Q: What does r2SCAN meta-GGA give for Ba8 In2 Si1 (C2/m)?
A: The ω$_p$ is 1.10 eV, the RMS Fermi velocity is 2.52 ×10⁵ m/s, the λ × ρ$_0$ is 111 ×10⁻¹⁶ Ω m², the lowest plasma frequency ω$_p$ is 0.99 eV, the Drude plasma energy (maximum over directions) is 1.27 eV and the electrical resistivity times electron mean free path (ρ·λ) for transport along the best axis is 91.3 ×10⁻¹⁶ Ω m².

Task: estimate the r2SCAN+rVV10 result for YGaTe3 (Ama2).
Answer: electron affinity (EA) of a single layer 4.70 eV, geometric thickness of one layer (without vdW radii) 8.64 Å, bulk interlayer spacing 11.82 Å and minimum interlayer atom–atom distance 3.89 Å

Task: estimate the r2SCAN meta-GGA result for Au4 Pd1 Zn1 (C2/m).
Answer: elastic modulus c$_{46}$ -13.8 GPa

Q: What does DFT (PBEsol) give for FeGeAl (I4mm)?
A: The lattice constant a is 3.137 Å, the c is 7.848 Å, the calculated density is 6.686 g/cm3 and the mean distance to the closest neighbouring atom is 2.506 Å.

Task: estimate the r2SCAN meta-GGA result for green phase BaY$_2$CuO$_5$ (calculated at 600 K).
Answer: frequency at which the normalised accumulated lattice thermal conductivity for 100 nm crystallites reaches 50% 62 1/cm and frequency at which the normalised accumulated lattice thermal conductivity for 100 nm crystallites reaches 90% 255 1/cm

Task: estimate the r2SCAN meta-GGA result for Cu2 In1 La2 (P4/mbm).
Answer: TCR at 300 K 0.34 % per K, specific electrical resistance at 77 K 17 uOhm cm, 8 nm wire resistivity at 300 K along the best of three axes 75 uOhm cm, 300 K current-weighted mean free path of conduction electrons 2.5 nm, Drude scattering time τ at 300 K 5.6 fs and electronic contribution to the thermal conductivity at 300 K (Wiedemann–Franz law) 9.4 W/m·K

Task: estimate the r2SCAN meta-GGA result for Ag3 Cu2 (C2/m).
Answer: average volume of copper atoms by Bader partitioning 12.1 Å³ and average volume of silver atoms by Bader partitioning 16.9 Å³

Task: estimate the MS-PBEl result for O4 Sn3 (Pbam) (with the lattice vectors of Pb$_3$O$_4$).
Answer: calculated smallest direct gap 1.723 eV

Task: estimate the r2SCAN with HSE06 band edges result for C on N's site in ScWN3 (P21/m) (site 2e at 0.63 0.25 0.11) (remark: further charges may be stable).
Answer: (+2/+3) CTL below the CBM 2.25 eV, (0/+2) CTL above the VBM 0.70 eV, (0/+2) CTL below the CBM 1.89 eV, (-1/0) CTL above the VBM 0.99 eV and (-1/0) CTL below the CBM 1.59 eV

Q: What does r2SCAN meta-GGA give for Ce6CdSi2S14 (P3)?
A: The net magnetization is 0.13 T.

Task: estimate the DD-RSH-CAM result for Si replacing B in Ag1 B1 S2 (R3c).
Answer: (-1/+1) CTL above the VBM 1.63 eV and (-1/+1) CTL below the CBM 2.23 eV

Q: What does r2SCAN + SOC give for As1 N1 Sr4 Te1 (Cmcm)?
A: The spin splitting ΔE$_{VB}$ is 0.00 meV, the spin-splitting coefficient α$_{VB}$ is 0.00 eV Å, the SOC-induced conduction-band spin splitting is 0.00 meV and the SOC-induced spin-splitting parameter α (conduction band) is 0.00 eV Å.

Q: What does r2SCAN meta-GGA give for Ba1 Ga4 O8 Sr1 (P-31m)?
A: The pressure coefficient of the band gap dE_g/dP is 41.5 meV/GPa, the calculated dE_g/d ln V is -4.15 eV, the calculated a$_V$ (lowest direct gap) is -3.92 eV and the bulk modulus (K) is 100 GPa.

Task: estimate the r2SCAN+rVV10 result for Au3 O6 Tl1 (C2/m).
Answer: exfoliation energy (E$_{exf}$) 34.5 meV/Å², energy of exfoliation 139 meV per atom and single-layer ionisation potential 6.83 eV

Q: What does r2SCAN meta-GGA give for Nb1 Rh1 (P2/m)?
A: The interband contribution to ε$_2$ at 3 eV is 21 and the interband contribution to ε$_2$ at 5 eV is 13.

Q: What does r2SCAN meta-GGA give for Mo1 Pd7 (I4/mmm)?
A: The ρ × λ (worst axis) is 14.2 ×10⁻¹⁶ Ω m².

Task: estimate the r2SCAN with HSE06 band edges result for Cl replacing O in Bi1 O3 Y1 (R3c) (under the most favorable growth conditions for the defect) (remark: further charges may be stable).
Answer: formation energy with the Fermi level at midgap 2.29 eV

Task: estimate the DFT (PBEsol) result for LaCo2Ag (P4/mmm).
Answer: electronic DOS in a window of about ±0.2 eV centered on the Fermi energy 1.166 states/eV per atom, ⟨v$_F$⟩ 2.298 10⁵ m/s, spin polarisation in the vicinity of the Fermi level -80.92 %, G$_{VRH}$ 40.90 GPa, E$_{Hill}$ 108.8 GPa and elastic stiffness c11 159.9 GPa

Q: What does r2SCAN meta-GGA give for RuNb3O10 (I4/mmm)?
A: The cell volume per atom is 13.8 Å3/atom.

Task: estimate the r2SCAN+rVV10 with HSE06 band edges result for the tetragonal CuGaTe$_2$(110)/cubic CdS(110) heterojunction.
Answer: valence band offset ΔE$_v$ (positive if lower in CdS) 1.63 eV

Task: estimate the DFT (PBEsol) result for a neutral Si vacancy defect (site 3 of 4) in Ca1 Si8 Y3 (P-4m2) (24-atom cell, chemical potentials of the pure elements).
Answer: ΔE$_f$ -0.65 eV

Q: What does r2SCAN+D3(BJ)+SOC give for Ca2 Pd6 Sn1 (P-3m1)?
A: The enthalpy of formation is -0.61 eV/atom.

Q: What does PET-OMAD-S (machine-learned potential) give for Pt1 Ta1 (Cmcm) (biaxial ε$_∥$ = -1.5%, (010) plane)?
A: The lowest optical phonon frequency at Γ (imaginary shown as negative) is 91.60 1/cm.

Q: What does r2SCAN+rVV10 give for C$_6$H$_8$N$_4$ (Pna2$_1$)?
A: The avg. Bader charge (C) is 0.39 e, the avg. Bader charge (H) is 0.35 e and the avg. Bader charge (N) is -1.28 e.

Q: What does r2SCAN+rVV10 give for Ba11Ta6S26 (P1)?
A: The bulk modulus is 41 GPa.

Task: estimate the r2SCAN+rVV10 result for I6 In2 Pb1 Sr1 (R3).
Answer: avg. Bader charge (Sr) 1.54 e, avg. Bader charge (Pb) 1.05 e, avg. Bader charge (In) 0.66 e and avg. Bader charge (I) -0.65 e

Q: What does r2SCAN+rVV10 give for Pnma LaInO3(110) on P63/mmc InGaO3(0001)?
A: The work of interfacial separation is 2.41 J m⁻², the minimum interfacial distance is 1.79 Å and the interface dipole barrier is -0.96 eV.

Task: estimate the r2SCAN shifted to the HSE06 gap result for LiYSiO4 (P21/c).
Answer: direct absorption onset at α = 1 μm⁻¹ 7.49 eV, calculated onset energy in excess of the band gap E$_g$ 0.51 eV, direct absorption onset at α = 10 μm⁻¹ 7.94 eV, α$_{direct}$ at λ = 589 nm 0.00 per μm and limiting efficiency of a 0.5-micrometre-thick solar cell based on the direct absorption spectrum 0.0 %

Task: estimate the r2SCAN meta-GGA result for Ca2 Zn7 (R-3m).
Answer: magnetic moment per atom 0.00 Bohr magnetons per atom

Q: What does HSE06 hybrid DFT give for Ru replacing Ga in wurtzite GaN (P6$_3$mc) (remark: further charges may be stable)?
A: The photoluminescence linewidth at 300 K for recombination of a valence-band hole with the defect in charge state 0 is 0.53 eV.

Q: What does r2SCAN+rVV10 give for Br4 K2 Sr1 (Pbam)?
A: The elastic modulus c$_{44}$ is 8.6 GPa, the elastic modulus c$_{55}$ is 10.9 GPa and the elastic modulus c$_{66}$ is 8.2 GPa.

Q: What does r2SCAN meta-GGA give for a (10-11)-oriented Ga1 In1 Pd2 surface (P6$_3$/mmc)?
A: The E$_{surf}$ is 1.22 J m⁻².